DFT results

Within DFT (r2SCAN), Nb4Mn2FeBe6 (R-3m) is found to have a density of 6.15 g/cm^3, a cohesive energy of 4.71 eV atom⁻¹ and a D(EF) of 0.611 per eV per atom.
BiSbTe2Se2 (C2/m) (2 + 2 superlattice) was studied in DFT (PBEsol), where its density equals 6.414 g/cm^3, its average nearest-neighbor distance equals 2.708 Å, its a equals 16.42 Å, its cell length b equals 4.245 Å, its cell length c equals 11.82 Å and its conventional unit cell angle β equals 110.7 °.